First-principles data

At the r²SCAN level, Rb2LiPdF6 (I4/mmm) shows a net moment of 0.00 μB per atom. According to r²SCAN, In5GaAsP3Sb2 (P1) has an energy of formation of -0.29 eV per atom.